Calculated properties

r2SCAN+rVV10 predicts that AlIrBr₆ [C2] (T = 300 K) has a median speed (heat carriers along the worst direction) of 1.1 km/s and a median lifetime (heat carriers along the worst direction) of 31 ps.

r2SCAN+rVV10 predicts that BiCrSe₃ [P2₁/m] (T = 600 K) has a median speed (heat carriers along the worst direction) of 1.1 km/s and a median lifetime (heat carriers along the worst direction) of 68 ps.

r2SCAN+rVV10 gives MnPSe₄ [C2/m] (T = 300 K) a median speed (heat carriers along the worst direction) of 1.3 km/s and a median lifetime (heat carriers along the worst direction) of 58 ps.

r²SCAN predicts that SrB₂C₂ [I4/mcm] (T = 300 K) has a median speed (heat carriers along the worst direction) of 3.7 km/s and a median lifetime (heat carriers along the worst direction) of 33 ps.

r²SCAN gives CsCdP₃O₉ [Pnma] (T = 300 K) a median speed (heat carriers) of 2.1 km/s.

r2SCAN+rVV10 gives NbS4 [C2/c] (at 300 K) a median speed (heat carriers along the best direction) of 3.4 km/s and a median lifetime (heat carriers along the best direction) of 11 ps.

r2SCAN+rVV10 gives MnAsSe₄ [C2/m] (T = 600 K) a median speed (heat carriers along the worst direction) of 1.3 km/s and a median lifetime (heat carriers along the worst direction) of 26 ps.

r²SCAN predicts that LaGaOSe2 [Pca21] (at 300 K) has a median speed (heat carriers along the best direction) of 1.5 km/s and a median lifetime (heat carriers along the best direction) of 17 ps.